LDA run on Cs2SrSnTe4 [I-42m], lattice parameters set to Rb2SrSnTe4 values finished: calculated smallest valence-to-conduction band gap at the same k-point = 1.250 eV
r2SCAN run on LiRhZnSn [F-43m] finished: DOS(EF) (with SOC) = 0.35 per eV per atom
r2SCAN run on Cu2ZnSiTe2S2 [C2] finished: enthalpy of formation = -0.41 eV per atom
r²SCAN shifted to the HSE06 gap run on Cs2W3O9(TeO3) [P6_3] finished: direct absorption onset at α = 1 μm⁻¹ = 4.20 eV, calculated E_onset − Eg = 0.11 eV, direct absorption onset at α = 10 μm⁻¹ = 4.94 eV, linear absorption coefficient (direct transitions, 589 nm) = 0.00 per μm, maximum theoretical PV efficiency for a 0.5-micrometer-thick absorber (direct absorption only) = 0.0 %